Simulation summary

[LDA] SbSeCl [P6_3mc, #186]: cell volume (6 atoms) = 157.0 Å³
[PET-MAD-S 1.6 (machine-learned potential)] Ag5F4Br [I4/m]: conventional cell volume = 328.0 Å³, number of formula units Z = 2, volume per atom = 16.40 Å³
[r²SCAN] MgPdTeO6 [P4_2nm, #102]: cell volume V = 194.2 Å³, number of formula units Z = 2
[GGA-PBEsol] Hg2SnSiAs4 [I-4, #82]: unit-cell volume (16 atoms) = 414.7 Å³
[r²SCAN] ZnHg3Ge2Te8 [C2, #5]: volume of the conventional unit cell = 919.3 Å³, number of atoms in the cell = 28
[r²SCAN] Pd3Zn2Al [Cmmm, #65]: volume of the unit cell (Z = 2) = 168.3 Å³
[rVV10] InGeS [R-3m, #166]: volume of the conventional unit cell (hexagonal axes, 18 atoms) = 478.0 Å³
[MEAM (force field)] L12 FeNi3: volume of the unit cell = 44.88 Å³, number of formula units Z = 1
[PET-MAD-S 1.6 (machine-learned potential)] LaScAlN3 [P3m1, #156]: unit cell volume = 74.05 Å³, number of atoms in the cell = 6
[rev-vdW-DF2] In3SbTe2 [Immm, #71]: cell volume V = 363.5 Å³, number of atoms in the cell = 12, volume per atom = 30.29 Å³
[r²SCAN] TeO3 [P6322]: unit cell volume (8 atoms) = 87.68 Å³
[r²SCAN] V3W2O12 [Pbcn, #60]: cell volume V = 1078 Å³, number of formula units Z = 4
[BEEF-vdW] TaRu2Cu [Fm-3m]: unit cell volume (Z = 4) = 234.0 Å³
[PBE+D3+SOC] rock-salt CsCl [Fm-3m, #225]: volume of the unit cell (Z = 4) = 356.5 Å³
[HSE] kotoite-type Mg3(BO3)2: unit-cell volume = 204.2 Å³, number of formula units Z = 2
[r²SCAN] Heusler Ni2MnGe [Fm-3m, #225]: cell volume V = 191.8 Å³, number of atoms in the cell = 16